Crystal & Space group & Functional & Result \\
\hline
Y2WMnSi2C & Cm & r2SCAN meta-GGA & single-crystal elastic constant C46 3.8 GPa \\
tetragonal La$_2$Ir$_4$SnSb$_3$ (lanthanum iridium tin antimonide) & No. 115 & r2SCAN meta-GGA & single-crystal elastic constant C11 185 GPa; single-crystal elastic constant C12 97.2 GPa; single-crystal elastic constant C13 134 GPa; single-crystal elastic constant C33 198 GPa; single-crystal elastic constant C44 47.9 GPa; single-crystal elastic constant C66 29.9 GPa \\
monoclinic B1 Fe1 H5 N1 O9 P2 & No. 14 & r²SCAN+U & single-crystal elastic constant C46 19.4 GPa \\
monoclinic CaZr$_4$S$_8$ (calcium zirconium sulfide) & No. 12 & r2SCAN meta-GGA & single-crystal elastic constant C46 -0.6 GPa \\
monoclinic As2 La1 Sb1 & No. 8 & r²SCAN+rVV10 & single-crystal elastic constant C11 119 GPa; single-crystal elastic constant C12 23.5 GPa; single-crystal elastic constant C13 27.8 GPa; single-crystal elastic constant C22 135 GPa; single-crystal elastic constant C23 52.4 GPa; single-crystal elastic constant C33 101 GPa \\
orthorhombic W-Mo-Cr compound WMo$_3$Cr$_4$ & No. 47 & r2SCAN meta-GGA & single-crystal elastic constant C11 470 GPa; single-crystal elastic constant C12 131 GPa; single-crystal elastic constant C13 130 GPa; single-crystal elastic constant C22 400 GPa; single-crystal elastic constant C23 195 GPa; single-crystal elastic constant C33 398 GPa \\
C12H24Br2FeN24O6 & P-1 & r²SCAN+rVV10 & single-crystal elastic constant C11 30.7 GPa; single-crystal elastic constant C12 20.6 GPa; single-crystal elastic constant C13 20.7 GPa; single-crystal elastic constant C22 42.6 GPa; single-crystal elastic constant C23 20.5 GPa; single-crystal elastic constant C33 89.0 GPa \\
triclinic Co1 O24 P6 V5 & No. 1 & r²SCAN+U & single-crystal elastic constant C44 54.7 GPa; single-crystal elastic constant C55 48.2 GPa; single-crystal elastic constant C66 46.3 GPa; single-crystal elastic constant C14 9.0 GPa; single-crystal elastic constant C15 -14.7 GPa; single-crystal elastic constant C16 -4.8 GPa \\
triclinic Na4 O5 Se1 & No. 2 & r2SCAN meta-GGA & single-crystal elastic constant C24 -0.7 GPa; single-crystal elastic constant C25 -1.3 GPa; single-crystal elastic constant C26 8.7 GPa; single-crystal elastic constant C34 4.7 GPa; single-crystal elastic constant C35 4.0 GPa; single-crystal elastic constant C36 -9.2 GPa \\
Sr2MgZn2 & Immm & r2SCAN meta-GGA & single-crystal elastic constant C44 16.6 GPa; single-crystal elastic constant C55 20.5 GPa; single-crystal elastic constant C66 21.3 GPa \\
Bi2Cu2O2TeSe & P4mm & r2SCAN meta-GGA & single-crystal elastic constant C11 147 GPa; single-crystal elastic constant C12 55.5 GPa; single-crystal elastic constant C13 55.9 GPa; single-crystal elastic constant C33 101 GPa; single-crystal elastic constant C44 19.1 GPa; single-crystal elastic constant C66 39.3 GPa \\
triclinic C$_{25}$H$_{25}$BrO$_5$ & No. 1 & r²SCAN+rVV10 & single-crystal elastic constant C45 -0.1 GPa; single-crystal elastic constant C46 0.2 GPa; single-crystal elastic constant C56 -0.1 GPa \\
HfV2B6 & P6/mmm & r2SCAN meta-GGA & single-crystal elastic constant C11 656 GPa; single-crystal elastic constant C12 93.4 GPa; single-crystal elastic constant C13 135 GPa; single-crystal elastic constant C33 445 GPa; single-crystal elastic constant C44 228 GPa \\
Th3P4-type La$_3$S$_4$ & - & r2SCAN meta-GGA & single-crystal elastic constant C11 110 GPa; single-crystal elastic constant C12 63.1 GPa; single-crystal elastic constant C44 28.5 GPa \\
monoclinic Sr-Mg-Au compound SrMg$_3$Au & No. 11 & r2SCAN meta-GGA & single-crystal elastic constant C11 60.9 GPa; single-crystal elastic constant C12 19.2 GPa; single-crystal elastic constant C13 29.3 GPa; single-crystal elastic constant C22 55.2 GPa; single-crystal elastic constant C23 28.9 GPa; single-crystal elastic constant C33 71.1 GPa \\
cubic Ag3 Ge5 P6 & No. 217 & r2SCAN meta-GGA & single-crystal elastic constant C11 110 GPa; single-crystal elastic constant C12 55.2 GPa; single-crystal elastic constant C44 53.1 GPa \\
double perovskite Ca$_2$ScOsO$_6$ & - & r2SCAN meta-GGA & single-crystal elastic constant C44 92.9 GPa; single-crystal elastic constant C55 77.6 GPa; single-crystal elastic constant C66 107 GPa; single-crystal elastic constant C15 -3.5 GPa; single-crystal elastic constant C25 -0.6 GPa; single-crystal elastic constant C35 1.9 GPa \\
tetragonal InSn$_2$I$_5$ (indium tin iodide) & No. 140 & r²SCAN+rVV10 & single-crystal elastic constant C11 28.0 GPa; single-crystal elastic constant C12 14.1 GPa; single-crystal elastic constant C13 9.0 GPa; single-crystal elastic constant C33 27.5 GPa; single-crystal elastic constant C44 8.3 GPa; single-crystal elastic constant C66 16.6 GPa \\
Ba3Cu4As4 & C2/m & r2SCAN meta-GGA & single-crystal elastic constant C44 34.6 GPa; single-crystal elastic constant C55 28.3 GPa; single-crystal elastic constant C66 43.5 GPa; single-crystal elastic constant C15 -9.8 GPa; single-crystal elastic constant C25 -3.0 GPa; single-crystal elastic constant C35 -11.8 GPa \\
Y8Se & P-62m & r2SCAN meta-GGA & single-crystal elastic constant C11 69.4 GPa; single-crystal elastic constant C12 31.4 GPa; single-crystal elastic constant C13 29.6 GPa; single-crystal elastic constant C33 83.9 GPa; single-crystal elastic constant C44 35.1 GPa \\
CsZnInCl4 & P21/m & r²SCAN+rVV10 & single-crystal elastic constant C11 27.1 GPa; single-crystal elastic constant C12 8.7 GPa; single-crystal elastic constant C13 9.6 GPa; single-crystal elastic constant C22 36.4 GPa; single-crystal elastic constant C23 8.5 GPa; single-crystal elastic constant C33 38.8 GPa \\
orthorhombic Sr$_5$Rh$_{14}$B$_{10}$ (strontium rhodium boride) & No. 69 & r2SCAN meta-GGA & single-crystal elastic constant C11 332 GPa; single-crystal elastic constant C12 111 GPa; single-crystal elastic constant C13 102 GPa; single-crystal elastic constant C22 298 GPa; single-crystal elastic constant C23 115 GPa; single-crystal elastic constant C33 365 GPa \\
Sc2MnNiGa4 & Amm2 & r2SCAN meta-GGA & single-crystal elastic constant C44 39.9 GPa; single-crystal elastic constant C55 74.4 GPa; single-crystal elastic constant C66 94.5 GPa \\
La2Pd6Sb & C2/m & r2SCAN meta-GGA & single-crystal elastic constant C44 20.3 GPa; single-crystal elastic constant C55 33.5 GPa; single-crystal elastic constant C66 35.8 GPa; single-crystal elastic constant C15 1.8 GPa; single-crystal elastic constant C25 -11.4 GPa; single-crystal elastic constant C35 3.1 GPa \\
triclinic Mg2FeMoO6 & P1 & r²SCAN+U & single-crystal elastic constant C11 251 GPa; single-crystal elastic constant C12 111 GPa; single-crystal elastic constant C13 87.6 GPa; single-crystal elastic constant C22 233 GPa; single-crystal elastic constant C23 78.6 GPa; single-crystal elastic constant C33 231 GPa \\
triclinic C$_9$H$_{10}$Br$_2$O & No. 2 & r²SCAN+rVV10 & single-crystal elastic constant C44 6.1 GPa; single-crystal elastic constant C55 4.8 GPa; single-crystal elastic constant C66 5.6 GPa; single-crystal elastic constant C14 -1.1 GPa; single-crystal elastic constant C15 -0.6 GPa; single-crystal elastic constant C16 0.3 GPa \\
triclinic C$_2$H$_9$NO$_6$P$_2$ & No. 2 & r²SCAN+rVV10 & single-crystal elastic constant C11 59.4 GPa; single-crystal elastic constant C12 16.1 GPa; single-crystal elastic constant C13 13.7 GPa; single-crystal elastic constant C22 35.3 GPa; single-crystal elastic constant C23 22.3 GPa; single-crystal elastic constant C33 50.3 GPa \\
SrZn3Ga & I4mm & r2SCAN meta-GGA & single-crystal elastic constant C11 113 GPa; single-crystal elastic constant C12 15.2 GPa; single-crystal elastic constant C13 46.2 GPa; single-crystal elastic constant C33 86.3 GPa; single-crystal elastic constant C44 35.8 GPa; single-crystal elastic constant C66 23.8 GPa \\
rhombohedral FeRh$_4$Si$_2$ (iron rhodium silicide) & No. 166 & r2SCAN meta-GGA & single-crystal elastic constant C11 357 GPa; single-crystal elastic constant C12 162 GPa; single-crystal elastic constant C13 168 GPa; single-crystal elastic constant C33 330 GPa; single-crystal elastic constant C44 101 GPa; single-crystal elastic constant C14 17.9 GPa \\
orthorhombic Hf-Cu-Al compound HfCu$_5$Al$_7$ & No. 44 & r2SCAN meta-GGA & single-crystal elastic constant C44 86.8 GPa; single-crystal elastic constant C55 74.7 GPa; single-crystal elastic constant C66 75.3 GPa \\
tetragonal Mg-Ag-Ga compound MgAg$_4$Ga & No. 123 & r2SCAN meta-GGA & single-crystal elastic constant C11 112 GPa; single-crystal elastic constant C12 58.7 GPa; single-crystal elastic constant C13 84.2 GPa; single-crystal elastic constant C33 86.8 GPa; single-crystal elastic constant C44 38.7 GPa; single-crystal elastic constant C66 29.9 GPa \\
rhombohedral CaCu$_3$Se$_3$ (calcium copper selenide) & No. 148 & r2SCAN meta-GGA & single-crystal elastic constant C15 -7.0 GPa \\